DFT results

With r2SCAN+rVV10, we obtain for monoclinic Ge2SeS (space group No. 11) an electron effective mass along a direction 2° from [001] of 0.22 mₑ, an effective mass of electrons at an angle of 2° to the normal of the (100) plane of 0.50 mₑ and an electron effective mass along the b axis of 0.80 mₑ.